With r²SCAN, we obtain for Ga at the In position (GaIn) in Au₆In (P4/mmm, tetragonal) (1/4 substitution) a substitution energy E_sub of 0.3 eV. With LDA, we obtain for a nanosheet of SnAs (tin monoarsenide) (R3m, rhombohedral) (thickness of 2 layers) a cleaving energy of 0.3 J/m2. With r2SCAN shifted to the HSE06 gap, we obtain for CsTl(SO₄)₂ (P3̄, trigonal) a refractive index for 589 nm light polarised normal to the c axis of 1.69 and a refractive index for 589 nm light polarised parallel to the c-axis of 1.73. Calculations on RbKOsCl₆ (P312, trigonal) with r2SCAN+rVV10 yield an absolute value of the spin moment μS at the Os site (SOC included) of 1.10 μ_B. With HSEsol, we obtain for AgYPd₂ (P4/mmm, tetragonal) a cell volume per atom of 18 A^3/atom. Calculations on 47.1La₂O₃·52.9TiO₂ glass with r²SCAN (remark: a learned potential made the glass) yield a DC dielectric constant of 22.375. Calculations on BaCaCuGe₃ (Fmmm, orthorhombic) with r²SCAN yield a real relative permittivity (n² − k²) at 633 nm of 8.6 and an absorptive part ε2 of the complex permittivity for 633 nm light of 17. Calculations on InSc3N4 (R3m) (+3.6% biaxial strain in the (0001) plane, other dimensions held) with HSE06 yield a calculated minimum direct band gap of 2.542 eV. Calculations on CsFeNpS3 (Cmcm) with r2SCAN+rVV10 yield a P(EF) of -100 %. With r²SCAN, we obtain for Ca₃Al₂As₄ (Pnnm, orthorhombic) a hydrostatic pressure coefficient of the energy gap of -22.6 meV/GPa, a calculated V(dE_g/dV) of 1.06 eV, a calculated direct band gap deformation potential ∂Eg,dir/∂ln V of 1.06 eV and a bulk modulus of 46.9 GPa. Calculations on Sc₂Pd₃Ga₂ (C2/m, monoclinic) with r²SCAN yield an electronic density of states at the Fermi level N(EF) of 0.50 per eV per atom. Calculations on La₂PtZn₃Ge₄ (P4̄m2, tetragonal) with r²SCAN yield a minimum Zn–Ge interatomic distance of 2.45 angstrom, a minimum Pt–Ge interatomic distance of 2.56 angstrom and a minimum La–Ge interatomic distance of 3.30 angstrom. Calculations on K₂CoPt₂S₄ (C2/m, monoclinic) with r²SCAN yield a hole mass along an axis tilted 5° from [101̄] of 3.1 m0 and a hole mass along an axis tilted 4° from [101] of 3.9 m0. With r2SCAN+rVV10, we obtain for BaEuMgSb₂ (Cmc2₁, orthorhombic) a bulk elastic modulus of 36 GPa. Calculations on Na₃Ag₃Sb₂ (R3̄m, rhombohedral) with LDA yield a calculated E_gap of 0.0 eV. Calculations on PbB₅O₇F₃ (Cmc2₁, orthorhombic) with r²SCAN (remark: signs depend on the cell's orientation) yield a linear EO (Pockels) coefficient r51 of 2.36 pm/V, a linear EO (Pockels) coefficient r13 of 2.25 pm/V, a linear EO (Pockels) coefficient r33 of -1.42 pm/V, a linear EO (Pockels) coefficient r42 of -0.69 pm/V and a linear EO (Pockels) coefficient r23 of 0.14 pm/V.